CaPd5Ge2 (space group Immm, No. 71) / DFT (r2SCAN) / formation energy: -0.62 eV/atom
Ti2Se3 (space group R-3c, No. 167) / DFT (r2SCAN) / Curie temperature: 680 K / mean field temperature: 854 K / Curie Weiss temperature: 854 K / magnon bandwidth: 633 meV
RbUF6 (space group R-3, No. 148) / DFT (PBEsol) / shear modulus (Hill average): 7.54 GPa / Young's modulus (Hill average): 18.92 GPa / elastic constant C11: 31.94 GPa / elastic constant C12: 9.99 GPa / elastic constant C13: 2.73 GPa / elastic constant C33: 23.87 GPa
Pd5BH4 (space group R-3m, No. 166) / DFT (r2SCAN) / bulk modulus: 157 GPa
VSnS2Se2 (space group P-3m1, No. 164) / rVV10 / formation energy: -0.53 eV/atom
Sc2WOs3 (01-12) surface (space group P-3m1, No. 164) / DFT (r2SCAN) / surface energy: 2.62 J/m2
amorphous Sb17Ge16Se67 / r2SCAN+D3 (remark: a learned potential made the glass) / formation energy: -0.172 eV/atom
Ta2WMoCo8 (space group P3m1) / BEEF-vdW (remark: doubtful) / volume: 12.5 Å³/atom
SrAt2·2H2O (space group C2/c) / DFT (r2SCAN) / electron effective mass: 0.23 m_e
YRhO3 (space group Pnma, No. 62), T = 600 K / DFT (r2SCAN) / median free path (heat carriers): 6.5 nm / median speed (heat carriers): 3.2 km/s / median lifetime (heat carriers): 1.7 ps
SiO2(110) [I-42d] with a hexagonal Al5C3N(0001) overlayer / r2SCAN+rVV10 with HSE06 band edges / valence offset (film less substrate): 3.26 eV / conduction offset (film less substrate): -2.27 eV
HfW2O8 (hafnium tungstate) (space group P-3m1, No. 164), biaxial ε∥ = +2%, (0001) plane / HSE06+D3(BJ) / calculated smallest direct gap: 5.125 eV